Simulation summary

K4Li3Be3BF16 [P-43n]
functional: r²SCAN+rVV10
unit cell volume (54 atoms): 785.2 Å³

GaZn8Au2 [C2/m]
functional: r2SCAN
unit cell volume (22 atoms): 336.6 Å³

TaPb2ScO6 [Amm2]
functional: r2SCAN
unit cell volume (20 atoms): 277.7 Å³

KRbBrI [P4/mmm]
functional: PET-OMAD-S (machine-learned potential)
unit cell volume (4 atoms): 167.8 Å³